AgAlTe$_{4}$Zn$_{2}$ (I$\bar{4}$2m, no. 121), antisite aluminum on the zinc sublattice (Al$_\text{Zn}$) / HSE (remark: further charges may be stable) / transition level above valence band (+1/-1) 1.99 eV / transition level below conduction band (+1/-1) 0.08 eV